First-principles data

cubic MgPtPdAl (space group #216) by r²SCAN -> electron-phonon coupling constant λ 0.410, electrons' mean free path at 300 K 17.14 nm